First-principles data

| compound | symmetry | method | theoretical direct gap E_g,dir [eV] |
|---|---|---|---|
| Ti₂HfGeO₈ | Immm | HSE06 | 3.439 |